Simulation summary

* Li4MnZr2Br12 (space group Cmmm): r²SCAN+rVV10 conventional cell volume 960.3 Å³, number of atoms in the cell 38